Computed values

compound, space group, functional, result
Co2Pt2CuAl, "P4mm, no. 99", MACE-MPA-0 (machine-learned potential), volume 13.1 Å³ per atom
Y2IrGa, P21/m, r2SCAN, "electrons per atom (filled shells, Y 4d) 2.0; band centre from the Fermi level (filled shells, Y 4d) -2.08 eV; electrons per atom (filled shells, Ir 5d) 8.1; band centre from the Fermi level (filled shells, Ir 5d) -2.52 eV; electrons per atom (filled shells, Ga 4s) 1.2; band centre from the Fermi level (filled shells, Ga 4s) -6.51 eV"